| Crystal | Symmetry | Method | Unit cell volume [Å³] | Number of atoms in the cell |
|---|---|---|---|---|
| Sr6Te4SSe | C2/m | MACE-MPA-0 (machine-learned potential) | 843.2 | 24 |
| Sn4S2SeTe | Cmmm, orthorhombic | DFT-PBEsol | 418.1 | 16 |